Calculations on Sr2FeO3Br in P4/nmm (T = 300 K) with r2SCAN+U+rVV10 yield a frequency at which the normalised accumulated lattice thermal conductivity for 100 nm crystallites reaches 50% of 77 cm-1 and a frequency at which the normalised accumulated lattice thermal conductivity for 100 nm crystallites reaches 90% of 328 cm-1. Calculations on SrVTeO6 in P312 (T = 300 K) with r2SCAN meta-GGA yield a frequency at which the normalised accumulated lattice thermal conductivity for 100 nm crystallites reaches 50% of 73 cm-1 and a frequency at which the normalised accumulated lattice thermal conductivity for 100 nm crystallites reaches 90% of 218 cm-1.